BaSrCu2S2F2 (space group P4mm) was studied in r²SCAN, where its conventional cell volume equals 142.9 Å³, its number of atoms in the cell equals 8 and its volume per atom equals 17.86 Å³.
BiTeO4F (space group #12) was studied in r²SCAN, where its conventional cell volume equals 486.9 Å³ and its number of formula units Z equals 4.
Within r2SCAN+rVV10, CsAsSeS5 (space group #62) is found to have a conventional cell volume of 933.4 Å³, a number of formula units Z of 4 and a volume per atom of 29.17 Å³.
Within PBEsol, bcc In is found to have a conventional cell volume (2 atoms) of 51.57 Å³.
Pb4SSeTe2 (space group Pmm2) was studied in GFN1-xTB (tight binding), where its conventional cell volume equals 218.3 Å³, its number of atoms in the cell equals 8 and its volume per atom equals 27.29 Å³.
Within PBE, NpCoSi2 (space group #63) is found to have a conventional cell volume of 256.6 Å³, a number of formula units Z of 4 and a volume per atom of 16.04 Å³.
Within r²SCAN, LaAu2Zn3 (space group #191) is found to have a conventional cell volume (Z = 1) of 115.0 Å³.
Within PBEsol, LaHo3N4 (space group #221) is found to have a conventional cell volume of 120.8 Å³ and a number of atoms in the cell of 8.